DFT results

Within r2SCAN, F6HgRb2 [No. 139] is found to have a unit cell volume of 449.6 Å³, a number of formula units Z of 2 and a volume per atom of 24.98 Å³. PdGeSe4 [P2/m] was studied in rVV10, where its unit cell volume equals 138.1 Å³ and its number of atoms in the cell equals 6. Within r2SCAN+rVV10, NO2Zr5 [No. 15] is found to have a unit cell volume of 477.4 Å³ and a number of atoms in the cell of 32. Ba3ZnAs2O [P4/mmm] was studied in optB88-vdW, where its unit cell volume (Z = 1) equals 231.1 Å³. Within AM05, AlMo7 [No. 123] is found to have a unit cell volume of 121.0 Å³ and a number of atoms in the cell of 8. MnIrSe4 [P2/m] was studied in r2SCAN+rVV10, where its unit cell volume equals 121.0 Å³ and its number of atoms in the cell equals 6. Within r2SCAN, Al2N8Sc3Y3 [No. 160] is found to have a unit cell volume (hexagonal axes, Z = 3) of 566.5 Å³ and a volume per atom of 11.80 Å³. Within r2SCAN, half-Heusler titanium cobalt antimonide is found to have a unit cell volume (Z = 4) of 200.5 Å³. Within PBE, C54 TiSi2 [Fddd] is found to have a unit cell volume of 340.1 Å³ and a number of formula units Z of 8. Mo6Nb [No. 166] was studied in r2SCAN, where its unit cell volume (hexagonal axes, Z = 3) equals 335.3 Å³. AlAsGa3N3 [No. 6] was studied in HISS, where its unit cell volume equals 107.4 Å³ and its number of formula units Z equals 1. GdIn [No. 47] was studied in r2SCAN, where its unit cell volume equals 53.82 Å³ and its number of formula units Z equals 1. AlCu7Zn4 [No. 2] was studied in r2SCAN, where its unit cell volume (12 atoms) equals 148.1 Å³. Within r2SCAN, Pd3W [No. 223] is found to have a unit cell volume (Z = 2) of 120.8 Å³. Within r2SCAN+D3(BJ), GaSeTeTl [No. 187] is found to have a unit cell volume (8 atoms) of 246.3 Å³. In2AlGaS6 [R3] was studied in PBEsol, where its unit cell volume (hexagonal axes) equals 586.8 Å³ and its number of formula units Z equals 3.